{"formula": "strontium titanium nitride (Sr5Ti2N6)", "sg": "P-1, #2", "xc": "r2SCAN+SOC", "valence-band spin splitting Δ_v [meV]": 0.00, "α (VB spin splitting) [eV Å]": 0.00, "spin splitting Δ_CB [meV]": 0.00, "linear spin-splitting coefficient of the conduction band [eV Å]": 0.00}
{"formula": "LaNaP2O7", "sg": "Pnma, #62", "xc": "r2SCAN+SOC", "valence-band spin splitting Δ_v [meV]": 0.00, "α (VB spin splitting) [eV Å]": 0.00, "spin splitting Δ_CB [meV]": 0.00, "linear spin-splitting coefficient of the conduction band [eV Å]": 0.00}
{"formula": "strontium yttrium aluminum oxide (Sr6Y2Al4O15)", "sg": "C2, #5", "xc": "r2SCAN+SOC", "valence-band spin splitting Δ_v [meV]": 0.00, "spin splitting Δ_CB [meV]": 0.00}
{"formula": "Ta3TeI4Br3", "sg": "P3m1, #156", "xc": "r2SCAN+SOC", "valence-band spin splitting Δ_v [meV]": 10, "α (VB spin splitting) [eV Å]": 0.14, "spin splitting Δ_CB [meV]": 25}
{"formula": "Tl2SrPbO6", "sg": "R3", "xc": "r2SCAN+SOC", "valence-band spin splitting Δ_v [meV]": 25, "α (VB spin splitting) [eV Å]": 0.13, "spin splitting Δ_CB [meV]": 0.00, "linear spin-splitting coefficient of the conduction band [eV Å]": 0.18}
{"formula": "Na3Br2Cl", "sg": "Immm", "xc": "r2SCAN+SOC", "valence-band spin splitting Δ_v [meV]": 0.00, "α (VB spin splitting) [eV Å]": 0.00, "spin splitting Δ_CB [meV]": 0.00, "linear spin-splitting coefficient of the conduction band [eV Å]": 0.00}
{"formula": "Y4OsCl4", "sg": "C2/c", "xc": "r2SCAN+SOC", "valence-band spin splitting Δ_v [meV]": 0.00, "α (VB spin splitting) [eV Å]": 0.00, "spin splitting Δ_CB [meV]": 0.00, "linear spin-splitting coefficient of the conduction band [eV Å]": 0.00}
{"formula": "Ba3Lu2O5F2", "sg": "I4/mmm", "xc": "r2SCAN+SOC", "valence-band spin splitting Δ_v [meV]": 0.00, "α (VB spin splitting) [eV Å]": 0.00, "spin splitting Δ_CB [meV]": 0.00, "linear spin-splitting coefficient of the conduction band [eV Å]": 0.00}
{"formula": "KIBr", "sg": "C2/m, #12", "xc": "r2SCAN+SOC", "valence-band spin splitting Δ_v [meV]": 0.00, "α (VB spin splitting) [eV Å]": 0.00, "spin splitting Δ_CB [meV]": 0.00, "linear spin-splitting coefficient of the conduction band [eV Å]": 0.00}
{"formula": "C15H16N2OS", "sg": "P2_1, #4", "xc": "r2SCAN+SOC", "valence-band spin splitting Δ_v [meV]": 1, "spin splitting Δ_CB [meV]": 0.00}
{"formula": "Rh3TlSnS2", "sg": "R-3m", "xc": "r2SCAN+SOC", "valence-band spin splitting Δ_v [meV]": 0.00, "α (VB spin splitting) [eV Å]": 0.00, "spin splitting Δ_CB [meV]": 0.00, "linear spin-splitting coefficient of the conduction band [eV Å]": 0.00}
{"formula": "C5H13N3O5", "sg": "P21", "xc": "r2SCAN+SOC", "valence-band spin splitting Δ_v [meV]": 0.00, "spin splitting Δ_CB [meV]": 0.00}